Calculated properties

Hf1 O6 Ta1 Y1 [No. 9]
functional: HSE06 hybrid DFT
theoretical minimum direct band gap: 5.80 eV

elpasolite Cs2LiYCl6 [Fm-3m]
functional: r²SCAN+rVV10
crystal density: 3.40 g/cm^3
formation energy ΔEcp relative to the most competing phases: -28 meV per atom
atomization energy per atom: 4.08 eV atom⁻¹
expt.: density 3.31 g/cm³

Mo1 Na1 O2 [No. 166]
functional: DFT (PBEsol)
atomic volume: 10.2 Å³ per atom

Co1 Cu1 O6 Y2 [No. 148]
functional: r²SCAN+rVV10
atomic volume: 10.4 Å³ per atom

D022 TaNi3 [No. 139]
functional: DFT (PBEsol)
phonon-limited basal-plane resistivity at 300 K: 8.386 μΩ cm
c-axis electron-phonon resistivity at 300 K: 12.40 μΩ cm
e-ph coupling constant: 0.151
mean free path of electrons at 300 K: 14.71 nm

Ca5 Pb3 [No. 193]
functional: r²SCAN, for the best-conducting or the mean polarisation
remark: above a zero of ε1 at 0.99 eV that is too damped to count
energy of the lowest-lying plasmon mode for the most conducting or the mean polarization: 10.73 eV

yttrium calcium oxyborate [No. 8]
functional: r2SCAN meta-GGA
formation energy from the elements: -3.24 eV atom⁻¹

Ni2BeSi [Imma]
functional: r2SCAN meta-GGA
net magnetization: 0.00 Bohr magnetons per atom